Na2CsNbO4 in I-42m; r2SCAN; cell volume V: 286.6 Å³; number of atoms in the cell: 16
K6Li3Al3Sb2As4 in Ibam; r2SCAN+rVV10; cell volume V (Z = 4): 1887 Å³; volume per atom: 26.21 Å³
orthorhombic Si6Ta2W in #21; PBEsol; cell volume V (Z = 2): 251.2 Å³
SrAgSn in P-62m; r2SCAN; cell volume V: 241.8 Å³; number of formula units Z: 3
trigonal C5PtSi5Sn in #156; PBEsol; cell volume V: 147.6 Å³; number of atoms in the cell: 12; volume per atom: 12.30 Å³
tetragonal AgSbSn2Te4 in #123; r2SCAN+rVV10; cell volume V (Z = 1): 236.2 Å³
HgIn2O4 in Fd-3m; LDA; cell volume V (Z = 8): 777.7 Å³; volume per atom: 13.89 Å³
rhombohedral barium hexafluoroplumbate(IV) (BaPbF6) in #166; TM; cell volume V (hexagonal axes, Z = 3): 375.0 Å³; volume per atom: 15.62 Å³
monoclinic InLa2SbTe6 in #8; MACE-MPA-0+D3(BJ) (machine-learned potential); cell volume V (20 atoms): 707.2 Å³
hexagonal Al3AuHf3Si2 in #189; optB88-vdW; cell volume V: 154.6 Å³; number of formula units Z: 1
tetragonal Cu2GeLaSi in #107; PBEsol; cell volume V: 170.6 Å³; number of formula units Z: 2
cubic O6SbSrTa in #216; SevenNet-0+D3(BJ) (machine-learned potential); cell volume V (36 atoms): 494.7 Å³
tetragonal Ag3Cu3NbTa in #99; PET-OMAD-S (machine-learned potential); cell volume V (8 atoms): 119.0 Å³; volume per atom: 14.87 Å³
rhombohedral CoNiSi4 in #166; PBEsol; cell volume V (hexagonal axes): 227.6 Å³; number of formula units Z: 3
tetragonal AsCuIn2S2 in #119; r2SCAN+rVV10; cell volume V (12 atoms): 278.9 Å³
hexagonal IrThZn in #189; PBEsol; cell volume V: 178.8 Å³; number of atoms in the cell: 9
Mo2WB6 in R-3m; rMS-RPBEl; cell volume V (hexagonal axes, 27 atoms): 238.3 Å³
Sr2BiTaO6 in Fm-3m; MACE-MPA-0 (machine-learned potential); cell volume V: 638.0 Å³; number of atoms in the cell: 40
orthorhombic HfO8TiZr2 in #21; PW91; cell volume V: 331.1 Å³; number of formula units Z: 2
tetragonal NiPdSi2 in #99; TM; cell volume V: 50.29 Å³; number of atoms in the cell: 4; volume per atom: 12.57 Å³
MgZn2O3 in P3m1; r2SCAN; cell volume V (12 atoms): 141.7 Å³; volume per atom: 11.81 Å³
orthorhombic Mg2N4SiTi in #31; PET-OMat-S+D3(BJ) (machine-learned potential); cell volume V (16 atoms): 182.9 Å³
cubic CoNNi3 in #221; r2SCAN; cell volume V (5 atoms): 51.10 Å³
monoclinic NTi2Zn in #12; PET-OMat-S (machine-learned potential); cell volume V: 105.5 Å³; number of atoms in the cell: 8